{"compound": "BaSr2Ca", "space_group": "F-43m", "method": "r2SCAN", "average atomic basin volume of barium from Bader analysis [Å^3]": 47.7, "average atomic basin volume of strontium from Bader analysis [Å^3]": 45.4, "average atomic basin volume of calcium from Bader analysis [Å^3]": 79.8}
{"compound": "orthorhombic FeIr₃", "space_group": "Pmmn", "method": "r2SCAN", "average atomic basin volume of iron from Bader analysis [Å^3]": 9.1, "average atomic basin volume of iridium from Bader analysis [Å^3]": 15.3}
{"compound": "monoclinic La₂N₂S", "space_group": "C2/c", "method": "r2SCAN", "average atomic basin volume of lanthanum from Bader analysis [Å^3]": 20.3, "average atomic basin volume of nitrogen from Bader analysis [Å^3]": 13.1, "average atomic basin volume of sulfur from Bader analysis [Å^3]": 29.1}
{"compound": "K3BeCl5", "space_group": "I4/mcm", "method": "r²SCAN+rVV10", "average atomic basin volume of potassium from Bader analysis [Å^3]": 20.6, "average atomic basin volume of beryllium from Bader analysis [Å^3]": 1.8, "average atomic basin volume of chlorine from Bader analysis [Å^3]": 32.6}
{"compound": "V2O3", "space_group": "C2/c", "method": "r²SCAN+U", "average atomic basin volume of vanadium from Bader analysis [Å^3]": 7.9, "average atomic basin volume of oxygen from Bader analysis [Å^3]": 11.6}
{"compound": "monoclinic Pt₈Al₂Ge", "space_group": "C2/m", "method": "r2SCAN", "average atomic basin volume of platinum from Bader analysis [Å^3]": 18.8, "average atomic basin volume of aluminum from Bader analysis [Å^3]": 4.5, "average atomic basin volume of germanium from Bader analysis [Å^3]": 10.4}
{"compound": "monoclinic K₃CuNi₂F₉", "space_group": "C2/m", "method": "r²SCAN+U", "average atomic basin volume of potassium from Bader analysis [Å^3]": 17.3, "average atomic basin volume of copper from Bader analysis [Å^3]": 8.5, "average atomic basin volume of nickel from Bader analysis [Å^3]": 8.5, "average atomic basin volume of fluorine from Bader analysis [Å^3]": 13.0}
{"compound": "monoclinic Sc₄Ga₂O", "space_group": "P2₁/m", "method": "r2SCAN", "average atomic basin volume of scandium from Bader analysis [Å^3]": 13.1, "average atomic basin volume of gallium from Bader analysis [Å^3]": 35.2, "average atomic basin volume of oxygen from Bader analysis [Å^3]": 12.4}
{"compound": "K2ZnSi4O10", "space_group": "P212121", "method": "r2SCAN", "average atomic basin volume of potassium from Bader analysis [Å^3]": 21.3, "average atomic basin volume of zinc from Bader analysis [Å^3]": 11.2, "average atomic basin volume of silicon from Bader analysis [Å^3]": 2.8, "average atomic basin volume of oxygen from Bader analysis [Å^3]": 18.1}
{"compound": "orthorhombic La₂NiPt", "space_group": "Amm2", "method": "r2SCAN", "average atomic basin volume of lanthanum from Bader analysis [Å^3]": 23.0, "average atomic basin volume of nickel from Bader analysis [Å^3]": 22.2, "average atomic basin volume of platinum from Bader analysis [Å^3]": 28.5}
{"compound": "tetragonal La₂Pd₃ZnAl₄", "space_group": "P-4m2", "method": "r2SCAN", "average atomic basin volume of lanthanum from Bader analysis [Å^3]": 22.3, "average atomic basin volume of palladium from Bader analysis [Å^3]": 29.5, "average atomic basin volume of zinc from Bader analysis [Å^3]": 20.8, "average atomic basin volume of aluminum from Bader analysis [Å^3]": 11.1}
{"compound": "monoclinic C₆H₁₃O₃PSe", "space_group": "Cc", "method": "r²SCAN+rVV10", "average atomic basin volume of carbon from Bader analysis [Å^3]": 8.8, "average atomic basin volume of hydrogen from Bader analysis [Å^3]": 6.7, "average atomic basin volume of phosphorus from Bader analysis [Å^3]": 5.3, "average atomic basin volume of oxygen from Bader analysis [Å^3]": 16.2, "average atomic basin volume of selenium from Bader analysis [Å^3]": 33.8}
{"compound": "tetragonal LaAuSi₃", "space_group": "I4mm", "method": "r2SCAN", "average atomic basin volume of lanthanum from Bader analysis [Å^3]": 21.2, "average atomic basin volume of gold from Bader analysis [Å^3]": 24.1, "average atomic basin volume of silicon from Bader analysis [Å^3]": 16.9}
{"compound": "orthorhombic palladium difluoride", "space_group": "Pbca", "method": "r2SCAN", "average atomic basin volume of palladium from Bader analysis [Å^3]": 16.9, "average atomic basin volume of fluorine from Bader analysis [Å^3]": 12.5}
{"compound": "orthorhombic ScPd₂Si", "space_group": "Cmcm", "method": "r2SCAN", "average atomic basin volume of scandium from Bader analysis [Å^3]": 10.8, "average atomic basin volume of palladium from Bader analysis [Å^3]": 19.7, "average atomic basin volume of silicon from Bader analysis [Å^3]": 13.3}
{"compound": "rhombohedral GaVF₆", "space_group": "R-3", "method": "r²SCAN+U", "average atomic basin volume of gallium from Bader analysis [Å^3]": 6.4, "average atomic basin volume of vanadium from Bader analysis [Å^3]": 7.8, "average atomic basin volume of fluorine from Bader analysis [Å^3]": 13.7}
{"compound": "triclinic Sr₂CoO₄", "space_group": "P1", "method": "r²SCAN+U", "average atomic basin volume of strontium from Bader analysis [Å^3]": 16.0, "average atomic basin volume of cobalt from Bader analysis [Å^3]": 6.9, "average atomic basin volume of oxygen from Bader analysis [Å^3]": 13.2}
{"compound": "monoclinic Rb₂TlYCl₆", "space_group": "P2₁/c", "method": "r²SCAN+rVV10", "average atomic basin volume of rubidium from Bader analysis [Å^3]": 28.5, "average atomic basin volume of thallium from Bader analysis [Å^3]": 31.7, "average atomic basin volume of yttrium from Bader analysis [Å^3]": 13.8, "average atomic basin volume of chlorine from Bader analysis [Å^3]": 35.9}
{"compound": "rhombohedral Sr₇Y₆F₃₁", "space_group": "R3", "method": "r2SCAN", "average atomic basin volume of strontium from Bader analysis [Å^3]": 15.8, "average atomic basin volume of yttrium from Bader analysis [Å^3]": 12.5, "average atomic basin volume of fluorine from Bader analysis [Å^3]": 13.0}
{"compound": "monoclinic Ni₂Cu₃Zn₄", "space_group": "C2/m", "method": "r2SCAN", "average atomic basin volume of nickel from Bader analysis [Å^3]": 12.4, "average atomic basin volume of copper from Bader analysis [Å^3]": 12.0, "average atomic basin volume of zinc from Bader analysis [Å^3]": 11.7}
{"compound": "tetragonal CaLa₂SnO", "space_group": "P4/mmm", "method": "r²SCAN+rVV10", "average atomic basin volume of calcium from Bader analysis [Å^3]": 14.7, "average atomic basin volume of lanthanum from Bader analysis [Å^3]": 25.0, "average atomic basin volume of tin from Bader analysis [Å^3]": 45.2, "average atomic basin volume of oxygen from Bader analysis [Å^3]": 13.4}
{"compound": "hexagonal NaHgSb", "space_group": "P6₃mc", "method": "r²SCAN+rVV10", "average atomic basin volume of sodium from Bader analysis [Å^3]": 9.6, "average atomic basin volume of mercury from Bader analysis [Å^3]": 30.4, "average atomic basin volume of antimony from Bader analysis [Å^3]": 36.8}
{"compound": "triclinic iron orthovanadate", "space_group": "P-1", "method": "r²SCAN+U", "average atomic basin volume of iron from Bader analysis [Å^3]": 8.1, "average atomic basin volume of vanadium from Bader analysis [Å^3]": 7.5, "average atomic basin volume of oxygen from Bader analysis [Å^3]": 15.5}
{"compound": "Ca2Ir2O7", "space_group": "Fd-3m", "method": "r2SCAN", "average atomic basin volume of calcium from Bader analysis [Å^3]": 11.5, "average atomic basin volume of iridium from Bader analysis [Å^3]": 11.3, "average atomic basin volume of oxygen from Bader analysis [Å^3]": 12.4}
{"compound": "orthorhombic La₂NTe", "space_group": "Cccm", "method": "r²SCAN+rVV10", "average atomic basin volume of lanthanum from Bader analysis [Å^3]": 26.3, "average atomic basin volume of nitrogen from Bader analysis [Å^3]": 15.7, "average atomic basin volume of tellurium from Bader analysis [Å^3]": 43.2}
{"compound": "KNa2H3", "space_group": "P-3m1", "method": "r2SCAN", "average atomic basin volume of potassium from Bader analysis [Å^3]": 21.4, "average atomic basin volume of sodium from Bader analysis [Å^3]": 10.4, "average atomic basin volume of hydrogen from Bader analysis [Å^3]": 18.8}
{"compound": "CsAu(IO3)4", "space_group": "C2", "method": "r2SCAN", "average atomic basin volume of cesium from Bader analysis [Å^3]": 33.0, "average atomic basin volume of gold from Bader analysis [Å^3]": 19.6, "average atomic basin volume of iodine from Bader analysis [Å^3]": 17.5, "average atomic basin volume of oxygen from Bader analysis [Å^3]": 16.0}
{"compound": "hexagonal Cr₃Fe₃SiAs₂", "space_group": "P-62m", "method": "r2SCAN", "average atomic basin volume of chromium from Bader analysis [Å^3]": 11.0, "average atomic basin volume of iron from Bader analysis [Å^3]": 11.8, "average atomic basin volume of silicon from Bader analysis [Å^3]": 13.8, "average atomic basin volume of arsenic from Bader analysis [Å^3]": 18.5}
{"compound": "rhombohedral Ba₂RhPtGa₆", "space_group": "R-3m", "method": "r2SCAN", "average atomic basin volume of barium from Bader analysis [Å^3]": 27.6, "average atomic basin volume of rhodium from Bader analysis [Å^3]": 22.0, "average atomic basin volume of platinum from Bader analysis [Å^3]": 27.9, "average atomic basin volume of gallium from Bader analysis [Å^3]": 19.4}
{"compound": "tetragonal NbIr₃In₂", "space_group": "P4/mmm", "method": "r2SCAN", "average atomic basin volume of niobium from Bader analysis [Å^3]": 12.4, "average atomic basin volume of iridium from Bader analysis [Å^3]": 19.6, "average atomic basin volume of indium from Bader analysis [Å^3]": 14.0}
{"compound": "rhombohedral BaSn₄Sb₂", "space_group": "R-3m", "method": "r²SCAN+rVV10", "average atomic basin volume of barium from Bader analysis [Å^3]": 30.0, "average atomic basin volume of tin from Bader analysis [Å^3]": 28.6, "average atomic basin volume of antimony from Bader analysis [Å^3]": 40.6}
{"compound": "Y2Pt4Ga3Ge", "space_group": "P-4m2", "method": "r2SCAN", "average atomic basin volume of yttrium from Bader analysis [Å^3]": 15.5, "average atomic basin volume of platinum from Bader analysis [Å^3]": 23.7, "average atomic basin volume of gallium from Bader analysis [Å^3]": 13.6, "average atomic basin volume of germanium from Bader analysis [Å^3]": 15.6}